Computed values

According to r²SCAN, intermetallic ScMgSn<sub>4</sub> (I4/mcm) has an energy above the hull (EAH) of 118 meV/atom, a cohesive energy E<sub>c</sub> of 3.31 eV atom⁻¹, a density of states at the Fermi energy of 0.54 per eV per atom, a band value of the electronic specific heat coefficient of 7.62 mJ/(mol K²), a density ρ of 5.98 g/cm^3 and a formation enthalpy with spin-orbit coupling of -0.185 eV atom⁻¹. According to r²SCAN, Ni9AlAs2 (P4/mmm) has an energy above the hull (EAH) of 41 meV/atom, a cohesive energy E<sub>c</sub> of 4.51 eV atom⁻¹, a density of states at the Fermi energy of 0.46 per eV per atom, a band value of the electronic specific heat coefficient of 13.0 mJ/(mol K²) and a density ρ of 8.81 g/cm^3. At the r²SCAN level, intermetallic Ca<sub>2</sub>RuGa<sub>3</sub> (P6<sub>3</sub>/mmc) shows an energy above the hull (EAH) of 0.0 meV/atom, a cohesive energy E<sub>c</sub> of 3.68 eV atom⁻¹, a density of states at the Fermi energy of 0.54 per eV per atom, a band value of the electronic specific heat coefficient of 7.56 mJ/(mol K²) and a density ρ of 5.64 g/cm^3. According to r²SCAN, intermetallic Fe<sub>5</sub>Ir<sub>6</sub>Ga (Cmmm) has an energy above the hull (EAH) of 3 meV/atom, a cohesive energy E<sub>c</sub> of 5.99 eV atom⁻¹, a density of states at the Fermi energy of 0.25 per eV per atom, a band value of the electronic specific heat coefficient of 7.1 mJ/(mol K²), a density ρ of 15.43 g/cm^3 and a formation enthalpy with spin-orbit coupling of -0.232 eV atom⁻¹. According to r²SCAN+rVV10, Y<sub>5</sub>Te<sub>6</sub> (yttrium telluride) (C2/m) has an energy above the hull (EAH) of 0.0 meV/atom, a cohesive energy E<sub>c</sub> of 5.00 eV atom⁻¹, a density of states at the Fermi energy of 0.44 per eV per atom, a band value of the electronic specific heat coefficient of 11.4 mJ/(mol K²), a density ρ of 5.90 g/cm^3 and a formation enthalpy with spin-orbit coupling of -1.654 eV atom⁻¹. According to r²SCAN+rVV10, niobium triselenide (NbSe3) (P2<sub>1</sub>/m) has an energy above the hull (EAH) of 0.0 meV/atom, a cohesive energy E<sub>c</sub> of 4.52 eV atom⁻¹, a density of states at the Fermi energy of 0.18 per eV per atom, a band value of the electronic specific heat coefficient of 1.68 mJ/(mol K²) and a density ρ of 6.26 g/cm^3. As measured, NbSe3 (monoclinic, Pm) has a density of 6.406 g/cm³. According to r²SCAN, intermetallic Sr<sub>3</sub>Ca<sub>4</sub>Au<sub>4</sub> (Immm) has an energy above the hull (EAH) of 34 meV/atom, a cohesive energy E<sub>c</sub> of 3.13 eV atom⁻¹, a density of states at the Fermi energy of 0.70 per eV per atom, a band value of the electronic specific heat coefficient of 18.1 mJ/(mol K²), a density ρ of 5.93 g/cm^3 and a formation enthalpy with spin-orbit coupling of -0.649 eV atom⁻¹. According to r²SCAN, intermetallic Ca<sub>3</sub>AgAu (Pm) has an energy above the hull (EAH) of 100 meV/atom, a cohesive energy E<sub>c</sub> of 2.93 eV atom⁻¹, a density of states at the Fermi energy of 0.57 per eV per atom, a band value of the electronic specific heat coefficient of 6.75 mJ/(mol K²), a density ρ of 4.69 g/cm^3 and a formation enthalpy with spin-orbit coupling of -0.423 eV atom⁻¹.